First-principles data

Crystal & Symmetry & Functional & Result \\
\hline
MgH$_2$F$_6$ & C2/c & r2SCAN & E$_{hull}$ 16 meV/atom; cohesive energy of the solid 3.30 eV/atom; density 2.46 g/cm³ \\
TlPu2F8 & C2/m & r2SCAN & E$_{hull}$ 0.0 meV/atom; cohesive energy of the solid 5.11 eV/atom; density 8.12 g/cm³; spin-orbit-corrected formation energy per atom -3.677 eV/atom \\